Simulation summary

* monoclinic SrAl<sub>2</sub>O<sub>4</sub>, point defect Ag<sub>i</sub>: r²SCAN binding energy of one added Ag atom -3.41 eV, volume that one added Ag atom takes up 11.4 Å³, change of the cell's net moment with one Ag atom added 1 μB